Calculated properties

[r2SCAN+SOC] GeSi5C2 (R3m): unit cell volume (hexagonal axes) = 362.2 Å³, number of formula units Z = 3
[PBEsol] Hf3InC (Pm-3m): unit cell volume (5 atoms) = 89.20 Å³
[r2SCAN] Ca6TiO8 (Fm-3m): unit cell volume (Z = 4) = 835.2 Å³, volume per atom = 13.92 Å³
[PBEsol] Ba3MgO4 (Cmmm): unit cell volume (Z = 2) = 292.1 Å³
[r2SCAN] Ti6CuRhPt4 (Pmmm): unit cell volume = 179.8 Å³, number of formula units Z = 1, volume per atom = 14.98 Å³
[r2SCAN+D3(BJ)] bismuth diselenide (BiSe2) (C2/m): unit cell volume (24 atoms) = 667.8 Å³
[PBEsol] TiVGe2Si2 (F222): unit cell volume = 335.1 Å³, number of atoms in the cell = 24, volume per atom = 13.96 Å³
[revPBE+D3(BJ)] Ag5CuGaSn (Pmm2): unit cell volume (8 atoms) = 132.5 Å³
[PBEsol] CsNaH2 (R3m): unit cell volume (hexagonal axes) = 253.6 Å³, number of formula units Z = 3
[LDA] GaAlN2 (Cm): unit cell volume = 256.5 Å³, number of formula units Z = 6
[PET-MAD-S 1.6 (machine-learned potential)] Ag2InF5 (Immm): unit cell volume (16 atoms) = 236.0 Å³, volume per atom = 14.75 Å³
[AM05] NiAs-type barium monoxide: unit cell volume (4 atoms) = 80.75 Å³, volume per atom = 20.19 Å³
[LAK] K3Nb2AsSe11 (Cc): unit cell volume = 2025 Å³, number of formula units Z = 4, volume per atom = 29.78 Å³
[r2SCAN] Zn2HgS3 (Cmc21): unit cell volume = 515.2 Å³, number of atoms in the cell = 24, volume per atom = 21.47 Å³
[PBEsol] SrZnSi (P63/mmc): unit cell volume (6 atoms) = 138.6 Å³, volume per atom = 23.11 Å³
[HSE06] MgPbS2 (Pmc21): unit cell volume (8 atoms) = 225.3 Å³
[SOGGA11] BaSn2 (P6/mmm): unit cell volume (Z = 1) = 115.7 Å³
[r2SCAN+U] CoRuO2(BO3) (C2221): unit cell volume (32 atoms) = 302.1 Å³, volume per atom = 9.440 Å³
[r2SCAN] copper diphosphide (CuP2) (P21/c): unit cell volume = 191.8 Å³, number of atoms in the cell = 12
[PET-OMat-S (machine-learned potential)] TaW2Al (Fm-3m): unit cell volume (16 atoms) = 261.4 Å³
[PBE+D3(BJ)] In8Te2Se5S (Pm): unit cell volume = 488.2 Å³, number of atoms in the cell = 16
[SevenNet-l3i5 (machine-learned potential)] TaAl (P-3m1): unit cell volume = 69.45 Å³, number of atoms in the cell = 4
[r2SCAN] Na2CaMg (P4mm): unit cell volume = 413.0 Å³, number of atoms in the cell = 12
[PET-MAD-S 1.6 (machine-learned potential)] Zr2V2C3Si (Imm2): unit cell volume (Z = 2) = 200.3 Å³